WSeS/Mo<sub>x</sub>W<sub>1−x</sub>Se<sub>2</sub> (x = 0.25) bilayer
functional: r²SCAN+rVV10 with HSE06 band edges
remark: this method failed a lab check: barrier for holes
band offset VBM(Mo<sub>0.25</sub>W<sub>0.75</sub>Se<sub>2</sub>) − VBM(WSeS): 0.546 eV

C9H7Bi3 [P-1]
functional: r²SCAN+D3(BJ)
remark: doubtful: it includes the strain energy of another functional's geometry
ΔE<sub>f</sub>: 0.42 eV atom⁻¹

RhZnGe (rhodium zinc germanide) [#139]
functional: DFT-r2SCAN
first-neighbor distance r(Ge–Ge): 2.45 Å
shortest Rh–Ge distance: 2.51 Å
first-neighbor distance r(Zn–Zn): 2.63 Å

cadmium pyroborate [#2], H<sub>i</sub> center, growth conditions giving the lowest defect formation energy
functional: r²SCAN with HSE06 band edges
defect formation energy at the valence band maximum (q = +1): -1.82 eV
defect formation energy at the valence band maximum (q = -1): 5.73 eV